Formula; Functional; Energy from the start [eV]
Si: the Si(001) surface with 1 B, 2 Cl and 1 H added, structure 44ed84; PBEsol; -0.91